[r²SCAN] InIr4MgSc2 (space group P4/mmm): cell volume V (Z = 1) = 128.8 Å³
[GGA-PBEsol] Hf9C8O2 (space group R-3m): cell volume V (hexagonal axes, Z = 3) = 689.1 Å³